Simulation summary

VWCN [Pm, No. 6] (at the lattice parameters of TaWCN) was studied in r2SCAN (remark: doubtful), where its electron-phonon coupling constant λ equals 0.088 and its electrons' mean free path at 300 K equals 22.14 nm.

Ti2WAl3 [Cmmm] was studied in r2SCAN, where its electron-phonon coupling constant λ equals 0.411 and its electrons' mean free path at 300 K equals 5.685 nm.

Within r2SCAN, TiVGeSi3 [C2, No. 5] is found to have an electron-phonon coupling constant λ of 0.224 and an electrons' mean free path at 300 K of 14.61 nm.

Within r2SCAN, TiHf3B4 [Pmm2] is found to have an electron-phonon coupling constant λ of 0.371 and an electrons' mean free path at 300 K of 6.132 nm.